Within r²SCAN, B2 HfRu (space group Pm-3m) is found to have a unit cell volume (2 atoms) of 33.58 Å³.
Within LDA, magnesium nitride (Mg3N2) (space group R-3c) is found to have a unit cell volume (hexagonal axes) of 347.6 Å³ and a number of formula units Z of 6.
CsAg2Cl3 (space group Immm) was studied in SevenNet-l3i5 (machine-learned potential), where its unit cell volume (Z = 2) equals 353.2 Å³.
Within HSE06+D3, dry ice (carbon dioxide) is found to have a unit cell volume of 183.3 Å³ and a number of atoms in the cell of 12.
Within r²SCAN, Ag2CuTaTe4 (space group P-42m) is found to have a conventional cell volume of 247.7 Å³ and a number of atoms in the cell of 8.
indium nitride (InN) was studied in GFN1-xTB (tight binding), where its unit cell volume (Z = 2) equals 69.66 Å³ and its volume per atom equals 17.42 Å³.
Within r2SCAN+rVV10, metaboric acid (HBO2) (space group P212121) is found to have a unit cell volume of 110.1 Å³ and a number of atoms in the cell of 16.
chromium vanadate-III was studied in GGA-PBEsol, where its unit cell volume (24 atoms) equals 272.9 Å³.
SnIrSe (space group P21/c) was studied in r2SCAN+rVV10, where its volume of the conventional unit cell (12 atoms) equals 241.8 Å³.
Within r2SCAN+rVV10, CsLi2TlSiO4 (space group Ima2) is found to have a cell volume V of 520.9 Å³ and a number of atoms in the cell of 36.
Within r²SCAN, MnCdNi2 (space group I4/mmm) is found to have a volume of the conventional unit cell (8 atoms) of 107.5 Å³.
Within r2SCAN+rVV10, trigonal Na4Ti5O12 is found to have a unit-cell volume (21 atoms) of 231.2 Å³.
HgAl2S4 (space group P-42c) was studied in r2SCAN+rVV10, where its unit cell volume equals 625.2 Å³ and its number of formula units Z equals 4.
TiTaSi2 (space group P-6m2) was studied in GGA-PBEsol, where its unit-cell volume (Z = 1) equals 60.47 Å³.
Within r²SCAN, Li4Ca5Pt4 (space group I4/m) is found to have a volume of the unit cell (26 atoms) of 550.9 Å³.
Within r2SCAN+U, lithium chromate (Li2CrO4) (space group I-42d) is found to have a cell volume V (28 atoms) of 322.6 Å³.